Computed values

the study of adsorption in HSE06+D4 (starting from r²SCAN's structures) predicts that the (211) Ti₂NbGe₂ surface in #127 has an adsorption energy of O by HSE06+D4 of -3.02 eV. the study of adsorption in HSE06+D4 (starting from r²SCAN's structures) gives the (112) surface of CuAu in I41/amd an adsorption energy of O by HSE06+D4 of 1.92 eV, an adsorption energy of OH by HSE06+D4 of 0.39 eV and an adsorption energy of O less that of OH by HSE06+D4 of 1.52 eV.